Simulation summary

formula; space group; method; volume of the unit cell (12 atoms) [Å³]
Ga3Sb2As; Cm, No. 8; DFT-r2SCAN; 320.3